{"compound": "iron tin fluoride FeSn2F6", "space_group": "#2", "method": "r²SCAN+U+rVV10", "constant-volume heat capacity at 50 K [J/(mol K)]": 58.5, "constant-volume heat capacity at 100 K [J/(mol K)]": 120.6, "constant-volume heat capacity at 200 K [J/(mol K)]": 182.7, "constant-volume heat capacity at 298 K [J/(mol K)]": 203.4, "constant-volume heat capacity at 600 K [J/(mol K)]": 218.7, "constant-volume heat capacity at 1000 K [J/(mol K)]": 222.3}